Simulation summary

Compound, Symmetry, Case, Method, Remark, Result
Y15Si9C, P63mc, -, DFT-r2SCAN, -, occupation n_4d per Y atom 2.0; mean energy of the filled yttrium 4d states measured from the Fermi level -2.10 eV; occupation n_3p per Si atom 3.2; mean energy of the filled silicon 3p states measured from the Fermi level -2.08 eV; occupation n_2p per C atom 3.3; mean energy of the filled carbon 2p states measured from the Fermi level -2.10 eV
LiTiVSe4, Cm, -, DFT-r2SCAN, -, lithium electric field gradient (V_zz) 0.02 ×10²¹ V/m²; titanium electric field gradient (V_zz) -1.85 ×10²¹ V/m²; η_Q(Ti) 0.04; Ti quadrupolar coupling magnitude 11.1 MHz; highest zero-field quadrupole resonance frequency of the Ti nuclei 2.37 MHz; vanadium electric field gradient (V_zz) -5.97 ×10²¹ V/m²
ZrSnSe2S2, P-4, external pressure of 4.5 GPa, DFT-PBEsol, doubtful, m_h* (harmonic average over directions) 0.668 m_e
FrAgCu2Se2, C2/m, -, r2SCAN+rVV10, -, ΔH_f -0.5 eV atom⁻¹
ZrV, P4/nmm, -, DFT-r2SCAN, -, ΔH_f 0.1 eV atom⁻¹
LiCo(PO4)(OH), P-1, "(110) surface, no spin", r2SCAN+U, -, surface energy 1.1 J m⁻²
melt-quenched amorphous Hf0.49Si0.26La0.25O1.88, -, -, r2SCAN+rVV10, a learned potential made the glass, high-frequency relative permittivity (ε_∞) 3.74; ε_s 17.6
AlN, -, pair made of gallium incorporated on the aluminum sublattice and zirconium incorporated on the aluminum sublattice (GaAl–ZrAl), DFT-HSE06, another spin is within 0.1 eV, spin magnetic moment in the -1 charge state 0 μ_B